DFT results

The 193Ir Mössbauer spectrum of Co4RhIr3 (C2/m) was studied in r2SCAN, where its mean isomer shift against Ir metal equals 0.67 mm/s.